Computed values

When tetragonal Hf2OsBr2 (I4/mmm, tetragonal) is calculated with r2SCAN+rVV10, the maximum local magnetic moment is 0.07 μB, the saturation magnetization is 0.03 T and the absolute value of the spin polarization at E_F is 1 %. We ran DFT (PBEsol) on monoclinic Ba6AuInN2 (Cm, monoclinic) and found that its ΔH_f is -0.53 eV per atom. We ran PW91 on cubic ZrTi3N4 (Pm-3m, cubic) and found that its ΔH_f is -1.72 eV per atom. When orthorhombic Zn3WN4 (Pmn2_1, orthorhombic) (temperature: 300) is calculated with DFT (r2SCAN), the highest principal lattice thermal conductivity (LTC) at 300 K from an r2SCAN phonon BTE calculation is 40.35 W/(m K), the direction-averaged phonon thermal conductivity of the isotopically pure crystal at 300 K from the Boltzmann transport equation with r2SCAN is 42.15 W/(m K), the relative weight of four-phonon processes in the scattering of heat-conducting phonons at 300 K (r2SCAN Boltzmann transport) is 8 % and the MFP below which phonons contribute 50% of κ_lat at 300 K (r²SCAN, BTE) is 200.7 nm. When Ti3Mo3Al2 (R32) is calculated with PET-OMat-S (machine-learned potential), the lowest optical phonon frequency at Γ (imaginary shown as negative) is 103.0 cm^-1. We ran PBE+D3(BJ) on a nanosheet of monoclinic HfTaS2Te2 (P2/m, monoclinic) (number of layers: 1) and found that its energy of cleavage is 0.55 J/m2. We ran SevenNet-l3i5 (machine-learned potential) on orthorhombic GaInSb2 (C222, orthorhombic) and found that its lowest optical phonon frequency at Γ (imaginary shown as negative) is 30.03 cm^-1. When tetragonal Ba4PbBi2O10 (I4/mmm, tetragonal) is calculated with DFT (r2SCAN), the volume per atom is 17.1 Å^3/atom.